Simulation summary

| Compound | Symmetry | Case | Theory | Result |
|---|---|---|---|---|
| NiCu3Ag2 | P-3m1 | +2% uniaxial strain along [0001], other dimensions held | HSE06 | lowest optical-branch frequency at the BZ center (negative for an imaginary mode) 40.43 cm-1 |
| Sc6CoRu5 | Immm | - | r2SCAN | formation energy from the elements -0.52 eV/atom |
| Ta2MnAl3 | R-3m | - | r2SCAN | formation energy from the elements -0.36 eV/atom |
| Sc4MgIn3 | I4/mmm | no spin | r²SCAN+rVV10 | formation energy from the elements -0.45 eV/atom |